Task: estimate the r2SCAN result for natrolite (Na2Al2Si3O10·2H2O).
Answer: single-crystal elastic constant C11 78.2 GPa, single-crystal elastic constant C12 28.3 GPa, single-crystal elastic constant C13 37.3 GPa, single-crystal elastic constant C22 80.0 GPa, single-crystal elastic constant C23 36.7 GPa and single-crystal elastic constant C33 142 GPa

Q: What does MACE-MPA-0 (machine-learned potential) give for Fe2 V2 W1 (space group R-3m, #166)?
A: The single-crystal elastic constant C44 is 76.63 GPa, the Hill-averaged Poisson ratio is 0.324, the vL (polycrystal) is 5.438 km/s, the transverse wave speed cT in a polycrystalline solid is 2.774 km/s and the θD^el is 393.3 K.

Q: What does r2SCAN give for rhombohedral NdAl3(BO3)4 (at a temperature of 300 K)?
A: The cubic force at classical thermal amplitudes (% of harmonic) is 11, the percentage contribution of four-phonon processes to the scattering of heat-carrying phonons is 7 and the percentage of κ_lat carried by phonon coherences is 6.

Task: estimate the r2SCAN result for Ag5 Y6 Zn1 (space group Cmmm, #65).
Answer: Y 4d partial density of states at the Fermi level per eV per Y atom 0.73, Ag 4d partial density of states at the Fermi level per eV per Ag atom 0.049 and Zn 3d partial density of states at the Fermi level per eV per Zn atom 0.010

Task: estimate the r2SCAN+rVV10 with HSE06 band edges result for In2Se3-oct on CdI2 (remark: this method failed a lab check: barrier for holes).
Answer: valence band offset (CdI2 relative to In2Se3-oct) 0.204 eV

Task: estimate the r2SCAN result for Ga1 In1 O4 Zn1 (space group Cmcm, #63) (remark: without LO-TO splitting).
Answer: highest Γ-point phonon frequency 722 cm⁻¹

Task: estimate the HSE06 result for O on C's site next to a vacancy of Si in 4H-SiC (space group P63mc) (remark: v_Si can rearrange into a lower defect).
Answer: complex binding energy (energy cost of separating the pair) for O_C (q = +2) + v_Si (q = -1) → (O_C-v_Si) (q = +1) 3.51 eV, complex binding energy (energy cost of separating the pair) for O_C (q = +1) + v_Si (q = -1) → (O_C-v_Si) (q = 0) 4.60 eV, complex binding energy (energy cost of separating the pair) for O_C (q = 0) + v_Si (q = -1) → (O_C-v_Si) (q = -1) 4.96 eV and complex binding energy (energy cost of separating the pair) for O_C (q = 0) + v_Si (q = -2) → (O_C-v_Si) (q = -2) 5.06 eV

Q: What does r2SCAN with HSE06 band edges give for a missing sulfur atom (VS) in alpha-NaSbS2?
A: The PL band width W(300 K) for electron capture by the +2 state is 0.38 eV.

Task: estimate the r2SCAN result for Fe1 Pd1 Sb6 (space group C2/m, #12).
Answer: enthalpy of formation -0.1 eV atom⁻¹

Task: estimate the r2SCAN+D4 result for Pd1 Zr1 (space group Cmcm, #63).
Answer: volume 19 Å³/atom

Task: estimate the r2SCAN result for Cu1 Hf1 Ru1 Sc1 (space group P4mm, #99).
Answer: DOS at the Fermi level 0.55 per eV per atom

Q: What does r2SCAN+rVV10 give for Ga1 In3 Sb4 (space group I-42m, #121)?
A: The κph,a (300 K, r2SCAN BTE) is 11.94 W/(m·K), the κ_lat,b (300 K, BTE, r2SCAN) is 11.94 W/(m·K), the c-axis κ_lat at 300 K from first-principles Boltzmann transport (r²SCAN) is 10.81 W/(m·K), the phonon MFP at 50% of cumulative κL at 300 K from the Boltzmann transport equation with r2SCAN is 253.8 nm, the isotropic average of the lattice thermal conductivity tensor at 300 K without isotopic disorder (phonon Boltzmann equation, r2SCAN meta-GGA) is 11.62 W/(m·K) and the relative weight of four-phonon processes in the scattering of heat-conducting phonons at 300 K (r2SCAN Boltzmann transport) is 19.7 %.

Q: What does r2SCAN+rVV10 give for C22H20N2O8 (space group P-1, #2)?
A: The minimum hydrogen–oxygen bond distance d_min is 1.03 angstrom, the minimum hydrogen–nitrogen bond distance d_min is 1.04 angstrom, the minimum carbon–hydrogen bond distance d_min is 1.08 angstrom, the minimum carbon–oxygen bond distance d_min is 1.23 angstrom and the shortest C–C bond length is 1.39 angstrom.

Q: What does derived from AMSET without the carriers' screening of phonons (r2SCAN's bands fitted to HSE06's, with spin-orbit coupling), and from the phonons' Boltzmann equation (r2SCAN+rVV10) give for Cu9 Sc5 Se12 (space group Cm, #8) (temperature: 300, bands: hse06, carriers: electrons, doping: 19)?
A: The maximum n-type thermoelectric figure of merit at 300 K using the computed κL is 0.30.

Task: estimate the r2SCAN result for Ag1 F11 Pd1 Sn2 (space group C2/m, #12).
Answer: mean Bader basin volume V_Bader of Ag 19.1 Å³, mean Bader basin volume V_Bader of Pd 15.2 Å³, mean Bader basin volume V_Bader of Sn 9.0 Å³ and mean Bader basin volume V_Bader of F 15.1 Å³

Task: estimate the r2SCAN result for In1 Sr1 Y1 (space group I4/mmm, #139).
Answer: ε2^inter(3 eV) 7.5 and ε2^inter(5 eV) 3.7

Q: What does r2SCAN+rVV10 give for the (01-11) surface of hexagonal Sb2Te (space group P-3m1) (ending in half a plane of Te over Sb)?
A: The half the trace of the surface stress tensor (tensile positive) is 0.8 N/m.

Task: estimate the r2SCAN+rVV10 with HSE06 band edges result for WTeS on ZrSe2.
Answer: conduction band offset (WTeS relative to ZrSe2) 0.514 eV

Q: What does r2SCAN+rVV10 and r2SCAN give for Ba3 La1 S6 Y1 (space group R-3c, #167)?
A: The Fröhlich polaron constant α of conduction electrons is 3.19, the Eb (electron polaron) is 109 meV and the mean polar LO phonon energy is 33 meV.

Q: What does r2SCAN give for Al2 Au3 Cu3 (space group Immm, #71)?
A: The ρλ along the worst axis is 10.6 ×10⁻¹⁶ Ω m².

Q: What does r2SCAN with HSE06 band edges give for a carbon atom occupying an oxygen lattice site (CO) in Li3 O4 Sb1 (space group P2/c, #13) (Wyckoff position 4g (0.28, 0.4, 0.51), chemical potential limit giving the lowest defect formation energy) (remark: further charges may be stable)?
A: The charge-state +4 formation energy (EF at the VB maximum) is -4.28 eV, the charge-state +1 formation energy (EF at the VB maximum) is 2.86 eV, the charge-state 0 formation energy (EF at the VB maximum) is 5.56 eV and the charge-state -1 formation energy (EF at the VB maximum) is 8.61 eV.

Task: estimate the r2SCAN+rVV10 result for Cd1 Cl3 H1 (space group P21/m, #11).
Answer: enthalpy of formation -1.1 eV atom⁻¹

Q: What does r2SCAN+rVV10 give for CsRbGeOSeS (space group C2/m)?
A: The DOS effective mass md* of the conduction band is 0.43 mₑ, the effective density of states in the conduction band at 300 K is 7.1e+18 per cm³, the energy offset of the second conduction band from the first is 1.37 eV, the mh is 5.0 mₑ, the valence-band density-of-states effective mass is 7.3 mₑ and the VB effective density of states at 300 K is 4.9e+20 per cm³.

Q: What does r2SCAN give for La3ZnAl3 (space group C2/m)?
A: The total magnetic moment per atom is 0.1 μB per atom.